Computed values

Calculations on Ag3Br2Cl (space group P3m1) with r2SCAN yield an E_g (r2SCAN, no SOC) of 1.49 eV.
With TASK, we obtain for hexagonal BiAuO₂ (space group #194) a hole effective mass (harmonic mean over directions) of 1.379 m0.